crystal, space group, theory, result
Ta2Ni9Ag, P4/mmm, r2SCAN meta-GGA, mean Bader basin volume (Ta) 12.3 Å³; mean Bader basin volume (Ni) 11.7 Å³; mean Bader basin volume (Ag) 14.7 Å³
Zr3Ni2Pt2As4, Pm, r2SCAN meta-GGA, mean Bader basin volume (Zr) 13.6 Å³; mean Bader basin volume (Ni) 12.8 Å³; mean Bader basin volume (Pt) 21.2 Å³; mean Bader basin volume (As) 20.2 Å³
C10H23N2O2PS2, P-1, r²SCAN+rVV10, mean Bader basin volume (C) 8.8 Å³; mean Bader basin volume (H) 6.9 Å³; mean Bader basin volume (P) 4.5 Å³; mean Bader basin volume (O) 14.3 Å³; mean Bader basin volume (N) 13.4 Å³; mean Bader basin volume (S) 33.7 Å³
Sc2PtZn16, R3m, r2SCAN meta-GGA, mean Bader basin volume (Sc) 12.8 Å³; mean Bader basin volume (Pt) 21.5 Å³; mean Bader basin volume (Zn) 14.8 Å³
BaGa2O4, P63, r2SCAN meta-GGA, mean Bader basin volume (Ba) 25.3 Å³; mean Bader basin volume (Ga) 9.1 Å³; mean Bader basin volume (O) 16.5 Å³
C13H14Cl2N4OZn, P2/c, r²SCAN+rVV10, mean Bader basin volume (Zn) 12.2 Å³; mean Bader basin volume (C) 9.4 Å³; mean Bader basin volume (O) 16.5 Å³; mean Bader basin volume (N) 13.7 Å³; mean Bader basin volume (H) 5.7 Å³; mean Bader basin volume (Cl) 32.1 Å³
Sc3CuGa5, P-62m, r2SCAN meta-GGA, mean Bader basin volume (Sc) 11.8 Å³; mean Bader basin volume (Cu) 16.6 Å³; mean Bader basin volume (Ga) 20.2 Å³
(NH4)2HgCl4·H2O, Pbam, r²SCAN+rVV10, mean Bader basin volume (N) 14.4 Å³; mean Bader basin volume (H) 2.6 Å³; mean Bader basin volume (Hg) 22.2 Å³; mean Bader basin volume (O) 17.7 Å³; mean Bader basin volume (Cl) 31.1 Å³